Calculations on Hf₄Co₂In₄Sn (space group P2/m) with r2SCAN meta-GGA yield an average net Bader charge per Hf atom of 1.30 e, an average net Bader charge per Co atom of -1.32 e, an average net Bader charge per In atom of -0.48 e and an average net Bader charge per Sn atom of -0.65 e. With r2SCAN meta-GGA, we obtain for CoSn₆Sb (space group C2/m) an average net Bader charge per Co atom of -0.56 e, an average net Bader charge per Sn atom of 0.17 e and an average net Bader charge per Sb atom of -0.44 e. Calculations on C₁₂H₁₉N₃O₄ (space group Pc) with r²SCAN+rVV10 yield an average net Bader charge per C atom of 0.27 e, an average net Bader charge per H atom of 0.14 e, an average net Bader charge per O atom of -0.92 e and an average net Bader charge per N atom of -0.75 e. With r2SCAN meta-GGA, we obtain for Mg₂AuGa₈ (space group P4/mmm) an average net Bader charge per Mg atom of 1.57 e, an average net Bader charge per Au atom of -1.00 e and an average net Bader charge per Ga atom of -0.27 e. With r2SCAN meta-GGA, we obtain for SrAuSn2 (space group P21/m) an average net Bader charge per Sr atom of 1.43 e, an average net Bader charge per Au atom of -1.15 e and an average net Bader charge per Sn atom of -0.14 e. With r2SCAN meta-GGA, we obtain for double perovskite Ba₂TmNbO₆ an average net Bader charge per Ba atom of 1.59 e, an average net Bader charge per Tm atom of 2.17 e, an average net Bader charge per Nb atom of 2.86 e and an average net Bader charge per O atom of -1.37 e. With r²SCAN+U, we obtain for Cs2TlNpCl6 (space group Pmmn) an average net Bader charge per Cs atom of 0.90 e, an average net Bader charge per Tl atom of 0.77 e, an average net Bader charge per Np atom of 2.09 e and an average net Bader charge per Cl atom of -0.78 e. Calculations on C₈H₂₀N₁₄Ni (space group P1̄) with r²SCAN+rVV10 yield an average net Bader charge per Ni atom of 1.20 e, an average net Bader charge per C atom of 0.54 e, an average net Bader charge per N atom of -0.64 e and an average net Bader charge per H atom of 0.17 e. With r2SCAN meta-GGA, we obtain for Hf₂RhGe₂ (space group P4/mbm) an average net Bader charge per Hf atom of 1.47 e, an average net Bader charge per Rh atom of -1.07 e and an average net Bader charge per Ge atom of -0.93 e. Calculations on Mn₃Pt₄Zn (space group Pmmm) with r2SCAN meta-GGA yield an average net Bader charge per Mn atom of 0.99 e, an average net Bader charge per Pt atom of -0.89 e and an average net Bader charge per Zn atom of 0.58 e. Calculations on Pt5Ga3 (space group Cmmm) with r2SCAN meta-GGA yield an average net Bader charge per Pt atom of -0.55 e and an average net Bader charge per Ga atom of 0.92 e. Calculations on CsKTiSeS2 (space group C2/m) with r²SCAN+rVV10 yield an average net Bader charge per Cs atom of 0.81 e, an average net Bader charge per K atom of 0.83 e, an average net Bader charge per Ti atom of 1.76 e, an average net Bader charge per Se atom of -1.12 e and an average net Bader charge per S atom of -1.14 e. With r2SCAN meta-GGA, we obtain for CeMg₂Si₂ (space group P4/mmm) an average net Bader charge per Ce atom of 1.39 e, an average net Bader charge per Mg atom of 1.39 e and an average net Bader charge per Si atom of -2.08 e. Calculations on La₄ScMg (space group P4/mmm) with r2SCAN meta-GGA yield an average net Bader charge per La atom of 0.19 e, an average net Bader charge per Sc atom of -0.20 e and an average net Bader charge per Mg atom of -0.55 e. Calculations on LaCm₃O₄Br₄ (space group Amm2) with r²SCAN+rVV10 yield an average net Bader charge per La atom of 2.09 e, a mean net atomic charge of curium from Bader analysis of 2.05 e, an average net Bader charge per O atom of -1.33 e and an average net Bader charge per Br atom of -0.73 e. With r2SCAN meta-GGA, we obtain for BaCoS₂ (space group P1̄) an average net Bader charge per Ba atom of 1.49 e, an average net Bader charge per Co atom of 0.86 e and an average net Bader charge per S atom of -1.17 e. Calculations on ScTi₃ (space group Pmmn) with r2SCAN meta-GGA yield an average net Bader charge per Sc atom of 1.16 e and an average net Bader charge per Ti atom of -0.39 e. With r2SCAN meta-GGA, we obtain for Na₄PaU₃S₈ (space group R3̄m) an average net Bader charge per Na atom of 0.87 e, an average net Bader charge per Pa atom of 2.05 e, an average net Bader charge per U atom of 1.86 e and an average net Bader charge per S atom of -1.39 e. With r2SCAN meta-GGA, we obtain for PdPt₆Cu₅ (space group P2/m) an average net Bader charge per Pd atom of 0.08 e, an average net Bader charge per Pt atom of -0.36 e and an average net Bader charge per Cu atom of 0.42 e. With r²SCAN+rVV10, we obtain for RbScCl₄ (space group Pbcn) an average net Bader charge per Rb atom of 0.89 e, an average net Bader charge per Sc atom of 2.02 e and an average net Bader charge per Cl atom of -0.73 e. Calculations on LaInSnBi (space group Pmmm) with r²SCAN+rVV10 yield an average net Bader charge per La atom of 1.35 e, an average net Bader charge per In atom of -0.18 e, an average net Bader charge per Sn atom of -0.52 e and an average net Bader charge per Bi atom of -0.66 e. With r2SCAN meta-GGA, we obtain for Ni₅Zn₆ (space group Immm) an average net Bader charge per Ni atom of -0.27 e and an average net Bader charge per Zn atom of 0.23 e. Calculations on MgIr₄Si₆ (space group I4̄2m) with r2SCAN meta-GGA yield an average net Bader charge per Mg atom of 1.65 e, an average net Bader charge per Ir atom of -2.04 e and an average net Bader charge per Si atom of 1.09 e. Calculations on HfCo₄Sn₆ (space group I4̄2m) with r2SCAN meta-GGA yield an average net Bader charge per Hf atom of 1.49 e, an average net Bader charge per Co atom of -0.56 e and an average net Bader charge per Sn atom of 0.12 e.